Computed values

r2SCAN+U, quasi-harmonic to first order, at constant pressure, with the electrons' part, if any predicts that Fe2GeO4 [Fd-3m] has a constant-pressure heat capacity C_p at 300 K calculated with r2SCAN+U of 135.8 J/(mol K). r²SCAN predicts that InBS2 [R-3m] has a S_vib at 50 K of 23.6 J/(mol K), a S_vib at 100 K of 49.2 J/(mol K), a S_vib at 200 K of 88.8 J/(mol K), a S_vib at 298 K of 118.4 J/(mol K), a S_vib at 600 K of 179.6 J/(mol K) and a S_vib at 1000 K of 228.8 J/(mol K). PBEsol+DMFT gives CaRu3SnGe [P-6m2] an electronic specific heat coefficient of 33.078 mJ/(mol K²). r²SCAN predicts that Hf3TaFe4 [P4/mmm] has an E_hull of 81 meV/atom, a crystal binding energy relative to isolated atoms of 5.83 eV per atom, a density of states at the Fermi energy of 0.45 per eV per atom, an unenhanced Sommerfeld coefficient γ of 8.48 mJ/(mol K²), a theoretical density of 12.87 g/cm3 and a SOC-corrected formation energy of -0.126 eV per atom. r2SCAN+rVV10 predicts that Eu2AsI [R-3m] has an E_hull of 0.0 meV/atom, a crystal binding energy relative to isolated atoms of 4.00 eV per atom, a density of states at the Fermi energy of 0.33 per eV per atom, an unenhanced Sommerfeld coefficient γ of 3.12 mJ/(mol K²), a theoretical density of 6.49 g/cm3 and a SOC-corrected formation energy of -1.671 eV per atom. PBEsol+DMFT predicts that Zr2PdAl3 [R-3m] has an electronic specific heat coefficient of 15.828 mJ/(mol K²). r²SCAN gives Ca2ZrRuO6 [P2_1/c] an E_hull of 21 meV/atom, a crystal binding energy relative to isolated atoms of 6.13 eV per atom, a density of states at the Fermi energy of 0.10 per eV per atom, an unenhanced Sommerfeld coefficient γ of 2.4 mJ/(mol K²) and a theoretical density of 5.04 g/cm3. PET-OMAD-S (machine-learned potential) gives BeRu3Ti4 [Im-3m] a mean linear expansion coefficient α at 300 K of 8.488 ppm/°C, a mean Gruneisen parameter ⟨γ⟩ (300 K) of 1.725, an isobaric heat capacity at 300 K of 181.52 J/(mol K) and an entropy at 298.15 K of 207.52 J/(mol K). r²SCAN gives Fe2Rh2Pt5 [Fmmm] an E_hull of 27 meV/atom, a crystal binding energy relative to isolated atoms of 5.63 eV per atom, a density of states at the Fermi energy of 0.69 per eV per atom, an unenhanced Sommerfeld coefficient γ of 14.58 mJ/(mol K²), a theoretical density of 16.53 g/cm3 and a SOC-corrected formation energy of -0.214 eV per atom. r2SCAN, harmonic predicts that BaLa2SnTe2 [P-3m1] has a r2SCAN first phonon gap ω_top/ω_bottom (no gap = 1) of 1, a r2SCAN-calculated energy of zero-point motion of 16.9 meV/atom and a phonon entropy at 298 K calculated with r2SCAN of 280.8 J/(mol K). r²SCAN gives Sc3Zn3O [Fd-3m] an E_hull of 0.0 meV/atom, a crystal binding energy relative to isolated atoms of 4.00 eV per atom, a density of states at the Fermi energy of 0.51 per eV per atom, an unenhanced Sommerfeld coefficient γ of 8.47 mJ/(mol K²) and a theoretical density of 5.40 g/cm3. r²SCAN gives Pt2Cu3 [C2/m] an E_hull of 37 meV/atom, a crystal binding energy relative to isolated atoms of 4.75 eV per atom, a density of states at the Fermi energy of 0.49 per eV per atom, an unenhanced Sommerfeld coefficient γ of 5.80 mJ/(mol K²), a theoretical density of 14.64 g/cm3 and a SOC-corrected formation energy of -0.127 eV per atom.